r²SCAN gives MgCd2ZnTe4 in Pmm2 an electron effective mass of 0.13 mₑ. r2SCAN+rVV10 gives Tl3HgNp3S8 in P-1 an electron effective mass of 3.10 mₑ. HSE06+D3 gives CdClI in P2_1/m (+1.2% [001] uniaxial strain) an electron effective mass of 0.32 mₑ. r²SCAN gives Rb2YF5 in Pnma an electron effective mass of 0.53 mₑ. r2SCAN+U gives Bi3MoO7 in C2 an electron effective mass of 3.80 mₑ. r2SCAN+rVV10 gives C26H24Cd2N6O14 in P-1 an electron effective mass of 43.00 mₑ. r2SCAN+rVV10 predicts that LiPd2S3 in R-3m has an electron effective mass of 0.34 mₑ. r²SCAN predicts that Al2TeO6 in P-31m (-3% equibiaxial strain in (11-20)) has an electron effective mass of 0.39 mₑ. r2SCAN+rVV10 predicts that InSiTe3 in P-31m has an electron effective mass of 0.35 mₑ. r²SCAN gives Pb4HgZnTe6 in P3m1 an electron effective mass of 0.43 mₑ. r2SCAN+rVV10 gives C12H4F4I2N2 in P-1 an electron effective mass of 6.00 mₑ. r²SCAN predicts that BaSrZrTiO6 in F-43m (+1.5% [001] uniaxial strain) has an electron effective mass of 0.66 mₑ. r²SCAN gives Li2TlPuO6 in R3 an electron effective mass of 1.20 mₑ. r²SCAN gives Li3Sc2PuSe6 in C2/m an electron effective mass of 12.00 mₑ. PBEsol predicts that MgScNS in P4/mmm has an electron effective mass of 0.34 mₑ. r²SCAN predicts that CaAl2S4 in Cccm has an electron effective mass of 0.79 mₑ.